{"formula": "γ-MgAgSb", "xc": "r2SCAN+rVV10", "density of states at the Fermi energy [per eV per atom]": 0.12}
{"formula": "Ag2HgSnTe2S2", "sg": "Fmm2", "xc": "r2SCAN with spin–orbit coupling", "remark": "The undoped crystal's own electrons and holes change the coefficient by 10 μV/K or more up to 10¹⁹ per cm³ at 300 K, up to 10²⁰ at 600 K and up to 10²⁰ at 900 K, and the second set's often at heavier doping and lower temperature too. Those values, of which some even have their sign reversed, hang on the overlap, and on giving electrons and holes the same relaxation time. r2SCAN can close a real gap. HSE06 gives these bands a gap of 0.29 eV", "undoped thermopower at 300 K with ∇T along c [uV/K]": -85, "undoped thermopower at 600 K with ∇T along c [uV/K]": -115, "undoped thermopower at 900 K with ∇T along c [uV/K]": -131}
{"formula": "Rb2NaAgSe2", "sg": "Ibam", "xc": "r2SCAN+rVV10", "ΔE(VB1–VB2) [eV]": 0.01}
{"formula": "PtCo3Pd", "sg": "Imm2", "xc": "MACE-MPA-0 (machine-learned potential)", "incompressibility [GPa]": 203}
{"formula": "V2CoIr2CuAl2", "sg": "P-4m2", "xc": "DFT-r2SCAN", "net magnetization [T]": 0.26, "P(EF) [%]": -37}
{"formula": "SrLaPd4Si4", "sg": "P4/mmm", "xc": "DFT-r2SCAN", "occupation n_5d per La atom": 2.2, "centroid of the occupied La 5d PDOS (EF = 0) [eV]": -2.58, "occupation n_4f per La atom": 0.2, "centroid of the occupied La 4f PDOS (EF = 0) [eV]": -2.42, "occupation n_4d per Pd atom": 9.3, "centroid of the occupied Pd 4d PDOS (EF = 0) [eV]": -3.72}
{"formula": "HfZr2Se6", "sg": "P-3m1", "xc": "r2SCAN+rVV10 and r2SCAN", "Froehlich coupling parameter of the electron polaron": 1.26, "stabilisation energy of the electron polaron [meV]": 33, "electron effective mass including polaronic renormalisation [m₀]": 0.71, "hole Fröhlich coupling constant": 1.45, "E_bind of the hole polaron [meV]": 40, "mean polar LO phonon energy [meV]": 26}
{"formula": "LaMoN3", "sg": "C2/c", "xc": "DFT-HSE06", "calculated direct band gap [eV]": 3.12, "calculated E_gap with SO coupling [eV]": 3.09}
{"formula": "Sc3FeAl3Ge2", "sg": "P-62m", "xc": "DFT-r2SCAN", "Vzz at the Al nucleus [×10²¹ V/m²]": -2.58, "EFG asymmetry parameter η at the Al site": 0.36, "Al quadrupolar coupling constant CQ (absolute value) [MHz]": 9.16, "highest nuclear quadrupole resonance frequency of aluminum [MHz]": 2.68, "Vzz at the Ge nucleus [×10²¹ V/m²]": -4.98, "EFG asymmetry parameter η at the Ge site": 0.00}
{"formula": "HoTl", "sg": "Pm-3m", "xc": "DFT-r2SCAN", "average QTAIM charge of Ho [e]": 1.37, "average QTAIM charge of Tl [e]": -1.37}
{"formula": "triclinic BiTaO4", "xc": "DFT-PBEsol", "mean high-frequency relative permittivity": 6.299, "directionally averaged long-wavelength refractive index": 2.510}
{"formula": "CaSc4Pd5", "sg": "P4/mmm", "xc": "DFT-r2SCAN", "remark": "metallic, and in good metals electrons carry most of the heat", "Pugh's ratio B/G": 2.62, "speed of longitudinal sound waves [km/s]": 4.74, "sound velocity vT (shear mode) [km/s]": 2.39, "mean sound velocity vm [km/s]": 2.68, "θ_Debye [K]": 300, "minimum lattice thermal conductivity κ_min [W/m-K]": 0.75}
{"formula": "Nb (110) [Im-3m]/PrHg (110) [Pm-3m] junction", "xc": "r2SCAN+rVV10", "W_sep [J m-2]": 2.66, "shortest distance across the interface [angstrom]": 2.96, "contact potential difference [eV]": 1.31}
{"formula": "Ac4As3", "sg": "Pm-3m", "xc": "isotropic Eliashberg theory in r2SCAN", "isotropic Eliashberg Tc (r2SCAN) [K]": 0.0}
{"formula": "LiAg3Np2S6", "sg": "C2/m", "xc": "r2SCAN shifted to the HSE06 gap", "refractive index extrapolated to infinite wavelength": 2.85, "optical permittivity ε_opt": 8.15, "n(589 nm)": 3.15, "double refraction at long wavelengths": 0.283, "Δn at 589 nm": 0.604, "photon energy hν at the 1 per micron onset of direct absorption [eV]": 1.60}
{"formula": "diamond cubic Si", "case": "Zn at a substitutional site paired with a H interstitial defect (Zn_Si–H_i)", "xc": "DFT-HSE06", "binding energy Eb for Zn_Si′ + H_i• → (Zn_Si–H_i)× (positive if bound) [eV]": 1.42, "binding energy Eb for Zn_Si′′ + H_i• → (Zn_Si–H_i)′ (positive if bound) [eV]": 1.79}